First-principles data

Formula; Space group; Functional; Result
Nb5Mo4; P-3m1; DFT-HSE06; "cell volume V 149.2 Å³; number of atoms in the cell 9; volume per atom 16.57 Å³"
Ga4Sb2S9; #165; DFT-HSE06; "cell volume V (30 atoms) 614.7 Å³; volume per atom 20.49 Å³"
AgInGa5; #123; r²SCAN+SOC; cell volume V (Z = 1) 138.3 Å³
KNaBe2F6; #4; DFT-r2SCAN; "cell volume V 283.4 Å³; number of formula units Z 2; volume per atom 14.17 Å³"
AlICl2; #12; r²SCAN+rVV10; "cell volume V 534.7 Å³; number of atoms in the cell 16"
RuCu; #123; DFT-PBEsol; "cell volume V 25.17 Å³; number of formula units Z 1"
3R-InCuO2; -; DFT-PBEsol; "cell volume V (hexagonal axes) 164.2 Å³; number of formula units Z 3"
GeSnSe2; #28; rev-vdW-DF2; "cell volume V 207.6 Å³; number of formula units Z 2"
ZnGa2GeN4; #121; r²SCAN+rVV10; cell volume V (16 atoms) 180.3 Å³
Fe3Pt2Ni3; #160; DFT-PBEsol; cell volume V (hexagonal axes, 24 atoms) 293.3 Å³
V2OBr2; #139; r²SCAN+U; "cell volume V 214.2 Å³; number of formula units Z 2"
Ag3SeO4F; #215; DFT-r2SCAN; "cell volume V 132.7 Å³; number of formula units Z 1"
Ni5Si2; C2/c; DFT-r2SCAN; "cell volume V 305.2 Å³; number of atoms in the cell 28"
TiTaWAl; #99; BEEF-vdW; "cell volume V 66.51 Å³; number of atoms in the cell 4"
Ta4WPt2Ge; #140; DFT-r2SCAN; "cell volume V 530.9 Å³; number of atoms in the cell 32; volume per atom 16.59 Å³"
Ba4SrO5; #87; AM05; "cell volume V 402.6 Å³; number of formula units Z 2"